DFT results

trigonal Ba1 H1 Sb1 Zn1 [No. 156]; PBEsol; unit-cell volume (Z = 1) 89.66 Å³; volume per atom 22.42 Å³
cubic Co1 Mo1 Nb1 Ti1 [No. 216]; BEEF-vdW; unit cell volume (16 atoms) 241.8 Å³
trigonal Re3 Se2 Te6 W1 [No. 156]; rVV10; volume of the unit cell 306.5 Å³; number of atoms in the cell 12
tetragonal Br5 Co1 Cs3 [No. 140]; r²SCAN+U; unit-cell volume 1430 Å³; number of atoms in the cell 36
chalcopyrite CdSiAs2 [No. 122]; PBEsol; unit-cell volume 379.2 Å³; number of atoms in the cell 16; volume per atom 23.70 Å³
tetragonal Mo1 W2 [No. 139]; r2SCAN; cell volume V (6 atoms) 94.90 Å³; volume per atom 15.82 Å³
rhombohedral LiNiO2; PBEsol; unit-cell volume (hexagonal axes, Z = 3) 98.94 Å³; volume per atom 8.245 Å³
orthorhombic Cu1 O1 S1 Sc1 [No. 17]; r2SCAN; conventional cell volume 278.9 Å³; number of formula units Z 4